{"compound": "Cs3B6H12Se4Br", "space_group": "P63mc", "system": "Se on B's site, site 6c at 0.23 0.77 0.37, in equilibrium with the phases into which the crystal would decompose", "method": "r²SCAN with HSE06 band edges", "energy of defect formation with the Fermi level at the gap centre [eV]": 1.59}